Calculated properties

When GaSr3Sb [C2/m, #12] is calculated with r2SCAN+rVV10, the unit cell volume is 720.8 Å³, the number of atoms in the cell is 20 and the volume per atom is 36.04 Å³. When MoHf2N [Immm, #71] is calculated with r2SCAN+SOC, the volume of the conventional unit cell (Z = 2) is 128.5 Å³. When Zn2BeTe3 [Imm2, #44] is calculated with DFT (r2SCAN), the unit cell volume (12 atoms) is 317.6 Å³ and the volume per atom is 26.47 Å³. We ran DFT (r2SCAN) on β-Na2S2 [P63/mmc] and found that its cell volume (Z = 2) is 175.7 Å³. We ran DFT (r2SCAN) on InAlZn4Sr2Si2 [C2, #5] and found that its conventional cell volume (20 atoms) is 407.5 Å³. We ran DFT (r2SCAN) on Ca2Te3O8 [P-1] and found that its cell volume V is 420.7 Å³ and its number of formula units Z is 2. When ZnMg3O4 [Pmmm, #47] is calculated with MACE-MPA-0 (machine-learned potential), the volume of the conventional unit cell is 78.24 Å³ and the number of formula units Z is 1. We ran DFT (r2SCAN) on MoSBr [F-43m, #216] and found that its unit cell volume (Z = 16) is 1008 Å³ and its volume per atom is 21.00 Å³. We ran DFT (r2SCAN) on Pt3B [P2221, #17] and found that its volume of the conventional unit cell is 110.2 Å³, its number of formula units Z is 2 and its volume per atom is 13.78 Å³. When CdInCl3 [Pnma] is calculated with r2SCAN+rVV10, the volume of the conventional unit cell is 514.4 Å³, the number of formula units Z is 4 and the volume per atom is 25.72 Å³. We ran hybrid DFT (HSE06) on Mn14AgS14At [C2, #5] and found that its unit cell volume (60 atoms) is 1384 Å³ and its volume per atom is 23.06 Å³. When CoFeTaTi [F-43m, #216] is calculated with DFT (LDA) (remark: doubtful), the volume of the unit cell (16 atoms) is 205.9 Å³. We ran optPBE-vdW on TiZrHfS2Se4 [Cm, #8] and found that its cell volume (18 atoms) is 438.7 Å³ and its volume per atom is 24.37 Å³. When Nb2Mo [I4/mmm] is calculated with SevenNet-0 (machine-learned potential), the volume of the conventional unit cell is 104.9 Å³, the number of atoms in the cell is 6 and the volume per atom is 17.49 Å³. When Na2PtTe [Cmcm] is calculated with r2SCAN+rVV10, the unit cell volume is 373.8 Å³ and the number of formula units Z is 4. We ran vdW-DF-cx on Zn2PdBa [R-3m, #166] and found that its volume of the conventional unit cell (hexagonal axes, Z = 3) is 277.8 Å³. We ran DFT (LDA) on InAlSe3 [R3m, #160] and found that its unit cell volume (hexagonal axes, Z = 3) is 355.9 Å³. When Ni2Ag2W [C2/m, #12] is calculated with DFT (PBEsol), the cell volume V is 138.6 Å³ and the number of atoms in the cell is 10. We ran DFT (r2SCAN) on Re3Hf3Si2C [P-62m, #189] and found that its cell volume (Z = 1) is 131.3 Å³. We ran MS-B86bl on Zr2As2TeSe [Imm2, #44] and found that its cell volume V is 260.2 Å³ and its number of atoms in the cell is 12. When NaCl-type CuCl is calculated with r2SCAN+rVV10, the conventional cell volume is 128.6 Å³ and the number of atoms in the cell is 8. We ran hybrid DFT (HSE06) on SiP2O7 [Pa-3] and found that its conventional cell volume (Z = 4) is 451.2 Å³. When CaAu [Cmcm] is calculated with DFT (r2SCAN), the volume of the unit cell is 201.7 Å³ and the number of atoms in the cell is 8. We ran PET-OMat-S (machine-learned potential) on zincblende ZnS and found that its unit cell volume (Z = 4) is 161.7 Å³. We ran DFT (r2SCAN) on AuAgCu [C2/m, #12] and found that its unit cell volume (12 atoms) is 185.2 Å³. When Cs6CdZnBr10 [I-42m] is calculated with DFT (PBE), the conventional cell volume is 1544 Å³ and the number of formula units Z is 2. When NbCsF6 [R-3, #148] is calculated with DFT (PBEsol), the cell volume (hexagonal axes) is 448.0 Å³ and the number of atoms in the cell is 24. When tetragonal BaTiO3 [P4mm] is calculated with CHGNet 0.3.0 (machine-learned potential), the unit cell volume is 67.25 Å³, the number of atoms in the cell is 5 and the volume per atom is 13.45 Å³. We ran DFT (PBEsol) on Nb6AlSn [Pm-3] and found that its volume of the conventional unit cell is 140.8 Å³, its number of atoms in the cell is 8 and its volume per atom is 17.60 Å³. When Sn3ZrZn2O10 [Cm, #8] is calculated with DFT (r2SCAN), the cell volume (Z = 2) is 423.0 Å³. When Pb3S2Te [P63mc, #186] is calculated with DFT (PBEsol), the cell volume (Z = 2) is 433.2 Å³. When InTe [Fm-3m, #225] is calculated with BLYP, the unit cell volume is 274.2 Å³ and the number of atoms in the cell is 8.